DFT results

r²SCAN+U gives TiFeSbO$_{6}$ (space group #102) (at 300 K) a median free path (heat carriers) of 52 nm, a median speed (heat carriers) of 4.1 km/s and a median lifetime (heat carriers) of 12 ps. r²SCAN gives gadolinium pyrogermanate (space group #92) (at 300 K) a median free path (heat carriers) of 32 nm, a median speed (heat carriers) of 2.3 km/s and a median lifetime (heat carriers) of 12 ps. r²SCAN+U predicts that FeMnSi$_{2}$O$_{6}$ (space group #15) (at 300 K) has a median free path (heat carriers) of 16 nm, a median speed (heat carriers) of 3.3 km/s and a median lifetime (heat carriers) of 4.4 ps. r²SCAN gives Sn$_{2}$Ca$_{6}$NH (space group #225) (at 600 K) a median free path (heat carriers) of 13 nm, a median speed (heat carriers) of 2.6 km/s and a median lifetime (heat carriers) of 4.5 ps. r²SCAN predicts that monoclinic RuSbO4 (space group P21/c) (temperature: 600 K) has a median free path (heat carriers) of 43 nm, a median speed (heat carriers) of 3.9 km/s and a median lifetime (heat carriers) of 9.9 ps. r²SCAN predicts that lanthanum tungsten nitride (space group #161) (at 300 K) has a median free path (heat carriers) of 16 nm, a median speed (heat carriers) of 3.1 km/s and a median lifetime (heat carriers) of 6.8 ps. r²SCAN+rVV10 predicts that orthorhombic palladium diselenide (at 600 K) has a median free path (heat carriers) of 18 nm, a median speed (heat carriers) of 2.1 km/s and a median lifetime (heat carriers) of 8.1 ps. r²SCAN predicts that FeSi-type osmium monosilicide (at 300 K) has a median free path (heat carriers) of 50 nm, a median speed (heat carriers) of 2.5 km/s and a median lifetime (heat carriers) of 19 ps.